## CeRbSe2 (P63/mmc, no. 194)
r²SCAN+rVV10 results
conduction-band density-of-states effective mass: 20 m0
conduction band effective density of states Nc at room temperature: 2.2e+21 cm^-3
energy offset of the next same-spin conduction band: 0.00 eV
m*_DOS,h: 26 m0
effective density of states at the valence band edge at room temperature: 3.4e+21 cm^-3
energy separation to the next valence band of the same spin: 0.00 eV

## ScSi/Si(110) Schottky junction, with segregated B
r²SCAN with HSE06 band edges results
remark: this method failed its lab check
n-type SBH: 0.51 eV
p-type SBH: 0.61 eV

## Mo3Bi10O24 (C2, no. 5), C-for-O substitution, 4c site (0.18, 0.14, 0.84), most favorable growth conditions for this defect
r²SCAN with HSE06 band edges results
remark: further charges may be stable
E_form at the VBM (q = +4): -4.06 eV
E_form at the VBM (q = +3): -1.45 eV
E_form at the VBM (q = +2): 0.36 eV
E_form at the VBM (q = +1): 2.99 eV
E_form at the VBM (q = 0): 5.34 eV
E_form at the VBM (q = -1): 7.42 eV

## Cs3Bi (Fm-3m), (311) surface
DFT (r2SCAN) results
remark: perhaps lowered by a distortion
specific surface energy: 0.17 J m-2

## Cu15Ti2V3S20 (P-42m)
DFT (r2SCAN) results
B: 42.5 GPa

## AgZn2InS4 (I-42m)
r²SCAN with spin–orbit coupling results
thermoelectric power of the undoped crystal at 900 K with density-of-states scattering: -816 uV/K

## HfSr2Se4 (Pbam, no. 55)
r²SCAN+rVV10 results
Pugh ratio (K/G): 1.86
longitudinal speed of sound: 3.92 km/s
vt: 2.19 km/s
average speed of sound: 2.44 km/s
Debye characteristic temperature: 240 K
minimum lattice thermal conductivity: 0.50 W/m·K

## PrCeBr5 (P21/m, no. 11)
r²SCAN+rVV10 results
effective density of states at the valence band edge at room temperature: 1.4e+20 cm^-3
energy separation to the next valence band of the same spin: 0.01 eV